Simulation summary

alpha-terbium metaborate; r2SCAN+rVV10; lowest optical vibration: 104 cm⁻¹; highest vibration at Γ, with the longitudinal shift: 1597 cm⁻¹; total width of the hyperbolic ranges: 779 cm⁻¹; lowest polar vibration: 154 cm⁻¹
cubic perovskite rubidium magnesium fluoride in Pm-3m, No. 221; r2SCAN; electronic permittivity: 2.14; lowest optical vibration at Γ: 155 cm⁻¹; highest vibration at Γ, with the longitudinal shift: 507 cm⁻¹; mean frequency of the polar vibrations: 219 cm⁻¹